[PBEsol] LuMoO4 (space group I41/amd, #141): unit-cell volume = 325.5 Å³, number of formula units Z = 4
[PET-OMAD-S (machine-learned potential)] GaAl5SbAs5 (space group Pmm2): unit cell volume = 285.5 Å³, number of formula units Z = 1